Simulation summary

compound  space group  method  result
YMoN2  Pnma, no. 62  r2SCAN meta-GGA  equilibrium crystal shape (ECS) elongation 1.07; ECS flatness 1.031; relative area of the most exposed facet family in the Wulff construction 24 %; area-averaged γ of the equilibrium crystal shape (ECS) 1.87 J/m2; nanoparticle formation energy (size 5 nm) -1.135 eV atom⁻¹; Wulff shape sphericity Ψ 0.95
Tb4Se3  R-3m, no. 166  r²SCAN+rVV10  equilibrium crystal shape (ECS) elongation 1.06; ECS flatness 1; area-averaged γ of the equilibrium crystal shape (ECS) 0.81 J/m2; nanoparticle formation energy (size 5 nm) -1.571 eV atom⁻¹; Wulff shape sphericity Ψ 0.84